DFT results

r2SCAN predicts that Fe$_{61}$W$_{5}$B$_{34}$ metallic glass (remark: a learned potential made the glass; this method failed its lab check) has a lattice thermal conductivity κ$_{L}$ at 300 K of 0.74 W m⁻¹ K⁻¹.

r2SCAN predicts that Co$_{62}$B$_{29}$C$_{9}$ metallic glass (remark: a learned potential made the glass; this method failed its lab check) has a lattice thermal conductivity κ$_{L}$ at 300 K of 0.88 W m⁻¹ K⁻¹.

r2SCAN predicts that Co$_{71}$B$_{9}$P$_{20}$ metallic glass (remark: a learned potential made the glass; this method failed its lab check) has a lattice thermal conductivity κ$_{L}$ at 300 K of 0.83 W m⁻¹ K⁻¹.